Simulation summary

With r2SCAN meta-GGA, we obtain for the calcium lutetium iridium boride CaLuIr4B4 (space group F222) a cell volume V of 578.4 Å³, a number of atoms in the cell of 40 and a volume per atom of 14.46 Å³. Calculations on L12 PdFe3 (space group Pm-3m) with DFT (PBEsol) yield a cell volume V of 49.41 Å³ and a number of formula units Z of 1. Calculations on Hg2STe (space group Fdd2) with DFT-LDA yield a cell volume V of 926.0 Å³, a number of formula units Z of 8 and a volume per atom of 28.94 Å³. With GFN1-xTB (tight binding), we obtain for the tin silicide SnSi5 (space group I-4m2) a cell volume V of 280.7 Å³ and a number of formula units Z of 2. With DFT (PBEsol), we obtain for cuprous aluminum tetrachloride (space group Cmmm) a cell volume V of 246.4 Å³ and a number of formula units Z of 2. Calculations on CSi2 (space group P-3m1) with GFN1-xTB (tight binding) (remark: doubtful: it relaxed to a cell whose proportions differ from the given one's by over 8%) yield a cell volume V (Z = 2) of 87.03 Å³. With r2SCAN meta-GGA, we obtain for Ra2SrSe3 (space group Immm) a cell volume V (Z = 2) of 444.6 Å³ and a volume per atom of 37.05 Å³. Calculations on hexagonal GST (space group P-3m1) with DFT-LDA yield a cell volume V of 252.8 Å³, a number of formula units Z of 1 and a volume per atom of 28.09 Å³. Calculations on Ti2VTeSe4 (space group P-1) with r2SCAN+rVV10 yield a cell volume V (80 atoms) of 1758 Å³. Calculations on the silver copper tantalum telluride Ag2CuTaTe4 (space group P-42m) with r2SCAN+rVV10 yield a cell volume V of 237.5 Å³ and a number of formula units Z of 1. With SG4, we obtain for the cadmium zinc lead arsenide CdZnPb2As4 (space group I-4) a cell volume V of 444.8 Å³, a number of formula units Z of 2 and a volume per atom of 27.80 Å³. Calculations on Tl2TmF5 (space group Immm) with r2SCAN meta-GGA yield a cell volume V of 317.1 Å³ and a number of atoms in the cell of 16. With TPSS, we obtain for K2Zr2O5 (space group C2/m) a cell volume V of 341.0 Å³ and a number of atoms in the cell of 18. With DFT (PBEsol), we obtain for GeGa2Te4 (space group I-4m2) a cell volume V (Z = 2) of 370.9 Å³. With r2SCAN meta-GGA, we obtain for intermetallic Nb7Zn6 (space group R-3m) a cell volume V (hexagonal axes, Z = 3) of 622.0 Å³. With DFT (PBE), we obtain for ZnCd7S4Te4 (space group R3m) a cell volume V (hexagonal axes) of 1422 Å³ and a number of formula units Z of 3. With r2SCAN meta-GGA, we obtain for intermetallic BaHg2Pb2 (space group I4/mmm) a cell volume V of 327.3 Å³ and a number of atoms in the cell of 10. Calculations on CsRbGa2O7B2 (space group C222_1) with r2SCAN meta-GGA yield a cell volume V (Z = 4) of 962.0 Å³. With PET-OMat-S (machine-learned potential), we obtain for dicobalt germanide (space group Pnma) a cell volume V of 139.0 Å³, a number of atoms in the cell of 12 and a volume per atom of 11.59 Å³. Calculations on AlB2-type yttrium diboride with DFT (PBE) yield a cell volume V (Z = 1) of 36.28 Å³ and a volume per atom of 12.09 Å³. With DFT (PBE), we obtain for the magnesium cadmium zinc oxide MgCdZn2O4 (space group Pm) a cell volume V of 107.3 Å³ and a number of atoms in the cell of 8. Calculations on SnK2Cl2F2 (space group Pnma) with r2SCAN+rVV10 yield a cell volume V (28 atoms) of 670.6 Å³ and a volume per atom of 23.95 Å³. With optB86b-vdW, we obtain for the scandium zirconium oxide ScZrO (space group P4/nmm) a cell volume V (6 atoms) of 90.31 Å³ and a volume per atom of 15.05 Å³. With DFT (PBEsol), we obtain for La6Ag2Zn (space group P-3m1) a cell volume V of 258.0 Å³ and a number of formula units Z of 1.